Within vdW-DF3-opt2, tetragonal Zr3GeO8 (space group I-42m) is found to have a conventional cell volume (24 atoms) of 264.3 Å³.
rhombohedral Ru3Al4 (space group R-3m) was studied in DFT (r2SCAN), where its cell volume V (hexagonal axes, 21 atoms) equals 309.3 Å³.
Co7Si18 (space group R-3m) was studied in DFT (r2SCAN), where its unit cell volume (hexagonal axes) equals 1012 Å³, its number of atoms in the cell equals 75 and its volume per atom equals 13.50 Å³.
Within PET-OMat-S (machine-learned potential), Be2Re (space group P63/mmc) is found to have a unit cell volume (Z = 4) of 118.3 Å³.
Within DFT (PBEsol), monoclinic Ti6LiZn2Sn3 (space group C2/m) is found to have a cell volume (Z = 2) of 401.0 Å³ and a volume per atom of 16.71 Å³.
Cd2SiO4 (space group Fd-3m) was studied in hybrid DFT (HSE06), where its unit cell volume equals 656.9 Å³ and its number of atoms in the cell equals 56.
Li5PSe (space group P4/mmm) was studied in DFT (r2SCAN), where its volume of the conventional unit cell equals 106.3 Å³ and its number of atoms in the cell equals 7.
hexagonal Zr3Co2PtAl3 (space group P-62m) was studied in MACE-MPA-0 (machine-learned potential), where its cell volume V (9 atoms) equals 148.7 Å³.
Within PET-OMat (a learned potential that was trained on PBE), at its own relaxed structure and not DFT's, Zr5Ge3 (space group P63/mcm) is found to have a unit cell volume of 319.5 Å³, a number of atoms in the cell of 16 and a volume per atom of 19.97 Å³.
Within revTPSS, monoclinic tantalum(V) chloride (space group C2/m) (remark: it relaxed far from the starting structure) is found to have a unit-cell volume of 3102 Å³ and a number of atoms in the cell of 72.
1T-zirconium(IV) sulfide (space group P-3m1) was studied in rVV10, where its volume of the conventional unit cell equals 69.21 Å³ and its number of formula units Z equals 1.
Within DFT (PBEsol), monoclinic Pb2Te5 (space group C2/m) is found to have a unit cell volume of 476.5 Å³ and a number of atoms in the cell of 14.
Within PBE+U, monoclinic Ca3CoSi2O8 (space group C2/c) is found to have a unit cell volume (56 atoms) of 683.8 Å³.
Within DFT (r2SCAN), trigonal SrMnSO6 (space group P312) is found to have a volume of the conventional unit cell (Z = 1) of 105.1 Å³.
monoclinic Sc2MgGeP4 (space group Pm) was studied in r2SCAN+rVV10, where its unit-cell volume equals 1617 Å³ and its number of formula units Z equals 10.
cubic Laves phase LaRu2 was studied in DFT (PBE), where its unit cell volume (24 atoms) equals 458.6 Å³.
cubic TiRhCuSn (space group F-43m) was studied in optB88-vdW, where its unit cell volume (Z = 4) equals 253.8 Å³.
cubic Zr3TiC (space group Pm-3m) was studied in DFT (PBEsol), where its cell volume (Z = 1) equals 92.19 Å³.
tetragonal Cu2MgZrSe4 (space group I-42m) was studied in r2SCAN+rVV10, where its volume of the conventional unit cell (Z = 2) equals 379.0 Å³.
orthorhombic BaMg5Al2 (space group Immm) was studied in DFT (r2SCAN), where its conventional cell volume (Z = 2) equals 420.0 Å³.
orthorhombic GeWO4 (space group Pnna) was studied in r2SCANh, where its conventional cell volume (Z = 4) equals 313.2 Å³ and its volume per atom equals 13.05 Å³.
rhombohedral sodium niobium oxide (space group R3c) was studied in DFT (r2SCAN), where its unit cell volume (hexagonal axes) equals 359.1 Å³ and its number of atoms in the cell equals 30.
orthorhombic cadmium(II) chromate (space group Pmn21) was studied in r2SCAN+U, where its unit cell volume equals 161.6 Å³ and its number of atoms in the cell equals 12.
Within r2SCAN+rVV10, tetragonal YAg2 (space group I4/mmm) is found to have a unit cell volume (Z = 2) of 125.2 Å³.
Within DFT (PBEsol), orthorhombic BaHfSe3 (space group Cmcm) is found to have a unit cell volume (20 atoms) of 572.7 Å³ and a volume per atom of 28.63 Å³.
monoclinic KLuZrSe4 (space group P2/m) was studied in DFT (r2SCAN), where its volume of the conventional unit cell equals 214.5 Å³, its number of atoms in the cell equals 7 and its volume per atom equals 30.65 Å³.
monoclinic GaNb3N6 (space group Cm) was studied in DFT (r2SCAN), where its unit cell volume (20 atoms) equals 247.6 Å³.
Mg8Ir2MnCu (space group P422) was studied in SevenNet-0 (machine-learned potential) (remark: not the ground state), where its volume of the unit cell (Z = 1) equals 221.1 Å³.
rhombohedral Au2InSn (space group R3m) was studied in PET-OMat-S (machine-learned potential) (remark: doubtful: it relaxed to a cell whose proportions differ from the given one's by over 8%), where its cell volume (hexagonal axes) equals 287.2 Å³ and its number of atoms in the cell equals 12.
Within MACE-MPA-0 (machine-learned potential), hexagonal AuCu6Ge (space group P-6m2) is found to have a unit cell volume (Z = 1) of 106.2 Å³.
Within hybrid DFT (HSE06), Na4Bi2O5 (space group P-1) is found to have a volume of the conventional unit cell (22 atoms) of 350.9 Å³.
Within r2SCAN+rVV10, rhombohedral CaMnN2 (space group R-3m) is found to have a unit cell volume (hexagonal axes) of 128.0 Å³, a number of formula units Z of 3 and a volume per atom of 10.67 Å³.